Computed values

1. CaMg3SiN4 [I41/a], temperature: 300, mass of: Ca, mass: 87.6: Boltzmann equation in r2SCAN, with Ca's mass set to 87.6 Tr(κph)/3 at T = 300 K from the phonon Boltzmann equation at the r2SCAN level, with one atomic species assigned a different mass 3.67 W/(m·K), largest principal value of the r2SCAN BTE lattice thermal conductivity tensor at 300 K with the mass of one element artificially altered 3.70 W/(m·K), lattice thermal conductivity along the least conductive direction at 300 K (BTE, r2SCAN, one element's atomic mass modified) 3.60 W/(m·K), r2SCAN-BTE phonon thermal conductivity anisotropy factor (highest/lowest direction) at 300 K after changing the atomic mass of one element 1.03, mean phonon thermal conductivity of the isotopically pure crystal at 300 K from the Boltzmann transport equation in r2SCAN, with the mass of one element altered 3.71 W/(m·K), mean phonon Γ/ω at 300 K (r2SCAN BTE, atomic mass of one species altered) 1.54 %
2. CdBaSbF [#129], temperature: 300, mass of: Sb, mass: 31.0: Boltzmann equation in r2SCAN, with Sb's mass set to 31 Tr(κph)/3 at T = 300 K from the phonon Boltzmann equation at the r2SCAN level, with one atomic species assigned a different mass 2.94 W/(m·K), largest principal value of the r2SCAN BTE lattice thermal conductivity tensor at 300 K with the mass of one element artificially altered 3.32 W/(m·K), lattice thermal conductivity along the least conductive direction at 300 K (BTE, r2SCAN, one element's atomic mass modified) 2.19 W/(m·K), r2SCAN-BTE phonon thermal conductivity anisotropy factor (highest/lowest direction) at 300 K after changing the atomic mass of one element 1.52, mean phonon thermal conductivity of the isotopically pure crystal at 300 K from the Boltzmann transport equation in r2SCAN, with the mass of one element altered 2.97 W/(m·K), mean phonon Γ/ω at 300 K (r2SCAN BTE, atomic mass of one species altered) 2.79 %
3. zinc rhodate spinel, temperature: 300, grain: 20, mass of: Rh, mass: 45.0: Boltzmann equation in r2SCAN, with Rh's mass set to 45 Tr(κph)/3 at T = 300 K from the phonon Boltzmann equation at the r2SCAN level, with one atomic species assigned a different mass 37.64 W/(m·K), largest principal value of the r2SCAN BTE lattice thermal conductivity tensor at 300 K with the mass of one element artificially altered 37.64 W/(m·K), lattice thermal conductivity along the least conductive direction at 300 K (BTE, r2SCAN, one element's atomic mass modified) 37.64 W/(m·K), r2SCAN-BTE phonon thermal conductivity anisotropy factor (highest/lowest direction) at 300 K after changing the atomic mass of one element 1.00, mean phonon thermal conductivity of the isotopically pure crystal at 300 K from the Boltzmann transport equation in r2SCAN, with the mass of one element altered 38.59 W/(m·K), mean phonon Γ/ω at 300 K (r2SCAN BTE, atomic mass of one species altered) 0.61 %
4. GeSiB7As7 [Pmm2], temperature: 300, mass of: Si, mass: 10.8: Boltzmann equation in r2SCAN, with Si's mass set to 10.8 Tr(κph)/3 at T = 300 K from the phonon Boltzmann equation at the r2SCAN level, with one atomic species assigned a different mass 297.20 W/(m·K), largest principal value of the r2SCAN BTE lattice thermal conductivity tensor at 300 K with the mass of one element artificially altered 379.78 W/(m·K), lattice thermal conductivity along the least conductive direction at 300 K (BTE, r2SCAN, one element's atomic mass modified) 138.32 W/(m·K), r2SCAN-BTE phonon thermal conductivity anisotropy factor (highest/lowest direction) at 300 K after changing the atomic mass of one element 2.75, mean phonon thermal conductivity of the isotopically pure crystal at 300 K from the Boltzmann transport equation in r2SCAN, with the mass of one element altered 417.48 W/(m·K), mean phonon Γ/ω at 300 K (r2SCAN BTE, atomic mass of one species altered) 0.05 %
5. zinc beryllium sulfide (Zn3BeS4) [#160], temperature: 300, grain: 20, mass of: Be, mass: 65.4: Boltzmann equation in r2SCAN, with Be's mass set to 65.4 Tr(κph)/3 at T = 300 K from the phonon Boltzmann equation at the r2SCAN level, with one atomic species assigned a different mass 14.43 W/(m·K), largest principal value of the r2SCAN BTE lattice thermal conductivity tensor at 300 K with the mass of one element artificially altered 15.89 W/(m·K), lattice thermal conductivity along the least conductive direction at 300 K (BTE, r2SCAN, one element's atomic mass modified) 13.70 W/(m·K), r2SCAN-BTE phonon thermal conductivity anisotropy factor (highest/lowest direction) at 300 K after changing the atomic mass of one element 1.16, mean phonon thermal conductivity of the isotopically pure crystal at 300 K from the Boltzmann transport equation in r2SCAN, with the mass of one element altered 15.09 W/(m·K), mean phonon Γ/ω at 300 K (r2SCAN BTE, atomic mass of one species altered) 1.86 %